Simulation summary

formula, space group, case, functional, volume [Å³/atom]
BaMo₆Te₃S₃, P6̄, -, r²SCAN+rVV10, 25
zirconium telluride (ZrTe₂), R3̄m, under 4.5 GPa, r²SCAN+D3(BJ)-ATM+SOC, 28